First-principles data

Crystal  Symmetry  System  Method  Result
PBr5  Pbcm  -  r2SCAN+rVV10  isochoric heat capacity (50 K) 74.4 J/(mol K); isochoric heat capacity (100 K) 107.4 J/(mol K); isochoric heat capacity (200 K) 130.2 J/(mol K); isochoric heat capacity (298 K) 139.2 J/(mol K); isochoric heat capacity (600 K) 146.4 J/(mol K); isochoric heat capacity (1000 K) 148.8 J/(mol K)
ordered Ba0.2Ca0.8Au  P4/mmm  -  r2SCAN meta-GGA  energy above hull 48 meV/atom; cohesive energy 3.54 eV/atom; states at Fermi level 0.63 per eV per atom; unenhanced Sommerfeld coefficient 2.96 mJ/(mol K²); density 8.55 g/cm³; formation energy with spin-orbit coupling -0.795 eV/atom
Sn7GaV14Nb10H2  Cmmm  double counting: fixed, bands: pbesol, kelvin: 600  PBEsol+DMFT at 600 K with a fixed double counting  magnetic ions' share of the states at the poorer edge of the gap by DMFT, taken as 0 if there is no gap or a wide band sets it 0.00 %; electronic heat capacity coefficient by DMFT 133 mJ/(mol K²)
Sc3SnN  Pm-3m  -  r2SCAN meta-GGA  energy above hull 0.0 meV/atom; cohesive energy 5.32 eV/atom; states at Fermi level 0.57 per eV per atom; unenhanced Sommerfeld coefficient 6.75 mJ/(mol K²); density 5.06 g/cm³; formation energy with spin-orbit coupling -1.293 eV/atom
SrCu6Ga4  P-6m2  -  r2SCAN meta-GGA  energy above hull 86 meV/atom; cohesive energy 3.48 eV/atom; states at Fermi level 0.36 per eV per atom; unenhanced Sommerfeld coefficient 9.3 mJ/(mol K²); density 7.34 g/cm³
SnZnLi2S4  Pc  -  r2SCAN meta-GGA  vibrational entropy (50 K) 23.2 J/(mol K); vibrational entropy (100 K) 68.0 J/(mol K); vibrational entropy (200 K) 152.8 J/(mol K); vibrational entropy (298 K) 218.4 J/(mol K); vibrational entropy (600 K) 348.8 J/(mol K); vibrational entropy (1000 K) 448.8 J/(mol K)
SnAl4BaTe8  C2  temperature: 300  self-consistent phonons (a learned potential corrected by r2SCAN, on DFT's structure as the potential relaxed it when warm)  vibrational free energy at 300 K by SCPH in a potential corrected to r2SCAN -48.6 meV per atom; vibrational entropy at 300 K by SCPH in a potential corrected to r2SCAN 589 J/(mol K); anharmonicity σ, without zero-point motion, at 300 K by SCPH in a potential corrected to r2SCAN 0.25
La2AlSn2  C2/m  -  r2SCAN meta-GGA  energy above hull 26 meV/atom; cohesive energy 4.35 eV/atom; states at Fermi level 0.28 per eV per atom; unenhanced Sommerfeld coefficient 3.35 mJ/(mol K²); density 6.11 g/cm³; formation energy with spin-orbit coupling -0.758 eV/atom